Simulation summary

r²SCAN gives MgCo2O4 [Pnma] a highest principal lattice thermal conductivity (LTC) at 300 K from an r2SCAN phonon BTE calculation of 26.07 W m⁻¹ K⁻¹ and a ratio of lattice thermal conductivity to coefficient of linear thermal expansion at 300 K (r2SCAN) of 2.00 MW/m. r²SCAN gives cubic BaF<sub>2</sub> [Fm-3m, #225] a highest principal lattice thermal conductivity (LTC) at 300 K from an r2SCAN phonon BTE calculation of 7.96 W m⁻¹ K⁻¹. r²SCAN+rVV10 predicts that BiThNSe<sub>2</sub> [P4/nmm, #129] (temperature: 300) has a highest principal lattice thermal conductivity (LTC) at 300 K from an r2SCAN phonon BTE calculation of 5.59 W m⁻¹ K⁻¹, an average lattice thermal conductivity κ<sub>L</sub> at 300 K without isotope scattering (Boltzmann transport equation, r2SCAN) of 3.95 W m⁻¹ K⁻¹, a four-phonon scattering rate of heat-carrying phonons normalized to their total rate at 300 K (Boltzmann equation, r2SCAN functional) of 9.1 %, a thermal-conductivity-weighted median phonon mean free path at 300 K from r2SCAN BTE calculations of 9.6 nm, a lattice thermal conductivity along the a axis at 300 K from the Boltzmann transport equation with r2SCAN of 5.59 W m⁻¹ K⁻¹ and a b-axis lattice thermal conductivity at 300 K from the Boltzmann transport equation with r2SCAN of 5.59 W m⁻¹ K⁻¹. r²SCAN predicts that Mg<sub>2</sub>Si<sub>2</sub>As<sub>3</sub>P [C2, #5] has a highest principal lattice thermal conductivity (LTC) at 300 K from an r2SCAN phonon BTE calculation of 18.41 W m⁻¹ K⁻¹.